- monoclinic Li3YMn2Zr2N6 (Cm), transition: Néel: HSE06 fit to orders Néel temperature in the mean-field approximation from a fit to HSE06 energies of magnetic configurations 879 K, Weiss temperature θ from exchange constants fitted to HSE06 spin-configuration energies -958 K, magnon bandwidth W from a fit to HSE06 energies of magnetic configurations 90 meV, spin-wave velocity (HSE06, total-energy mapping) 34.2 km s⁻¹
- tetragonal aluminum vanadium oxide (AlV2O4) (I4_1/amd), transition: Néel: HSE06 fit to orders Néel temperature in the mean-field approximation from a fit to HSE06 energies of magnetic configurations 685 K, Weiss temperature θ from exchange constants fitted to HSE06 spin-configuration energies -886 K, magnon bandwidth W from a fit to HSE06 energies of magnetic configurations 191 meV, spin-wave velocity (HSE06, total-energy mapping) 42.4 km s⁻¹